Calculated properties

| Formula | Symmetry | Method | Remark | Result |
|---|---|---|---|---|
| ZrK2GeS5 | #36 | r2SCAN+rVV10 | - | a-axis hole effective mass 0.45 m₀; c-axis hole mass m_h,c 8.5 m₀; m*_h,b 18 m₀ |
| LiMn5Cl12 | C2/m | r2SCAN+U+rVV10 | - | average Li Bader charge 0.91 e; average Mn Bader charge 1.48 e; average Cl Bader charge -0.69 e |
| Al4PtNiCo2 | #166 | r2SCAN + SOC | - | MAE density -0.27 MJ/m³; anisotropy energy E_ani -0.082 meV per magnetic atom; total spin magnetisation (μ₀M_spin) 0.29 T |
| PdAu2Sn4 | R-3m | optPBE-vdW | doubtful: it includes the strain energy of another functional's geometry | formation enthalpy -0.19 eV/atom |